Formula; Symmetry; Theory; ε′(633 nm); Imaginary part of the relative permittivity at 633 nm
Al2 Cu1 Ti1; P4/mmm; r²SCAN; 4.4; 15
Be3 Ta1; R-3m; r²SCAN; -0.23; 20
Cu1 Ni2 Sc6; Immm; r²SCAN; -2.7; 18
Ca2 Ge2 Ir1 Rh1; Ibam; r²SCAN; 4.5; 16
Ni3 Pt2 Ti3; Pmmm; r²SCAN; 2.7; 32
Zr3IrPtAuZn3; P-6; r²SCAN; 6.1; 25
Bi5 In5 La2; C2/m; r2SCAN+rVV10; -7.8; 26
Ga1 N2 Zr3; P63/mmc; r²SCAN; -1.9; 25
CaMgIn2; P4/mmm; r²SCAN; -13; 12
Pm1 Po1; Fm-3m; r2SCAN+rVV10; -0.10; 3.3
Ag1 Pd6 Zn5; Immm; r²SCAN; -6.1; 13
Co1 Mn1; Pm-3m; r²SCAN; 9.1; 14
Ga1 Ir1 Rh1 Sc1; F-43m; r²SCAN; -3.4; 20
In1 O1 Sr3; P63/mmc; r2SCAN+rVV10; 0.82; 18
Er3Pd20P6; Fm-3m; r²SCAN; -2.3; 14
C2 Ga1 Hf4 S1; P-6m2; r²SCAN; 1.1; 17
ruthenium diselenide (RuSe2); C2/m; r2SCAN+rVV10; 17; 16
Al1 Ga6 Zn2; R3; r²SCAN; -44; 29
Ca2 Pt9 Y1; R-3m; r²SCAN; -9.3; 22
In3 Pd4 Y2; Cmce; r²SCAN; -6.3; 13
Ir5 Mn1 Rh2; I4/mmm; r²SCAN; -23; 41
ordered Mg1.5Zn0.5Ag; P4/mmm; r²SCAN; -31; 20
Hf2 Ir2 Mg1; P4/mbm; r²SCAN; 4.2; 15
Ba3 Na2 Pd1; Cmmm; r²SCAN; -6.8; 6.1